{"formula": "cubic V2Tb2O7", "sg": "Fd-3m", "xc": "r2SCAN+U", "average volume per atom [Å3/atom]": 11.5}
{"formula": "rhombohedral La8As3Se4S", "sg": "R-3m", "xc": "r2SCAN+rVV10", "lightness (L*)": 50, "a*": -12, "CIELAB b*": -10, "CIELAB chroma C*": 16}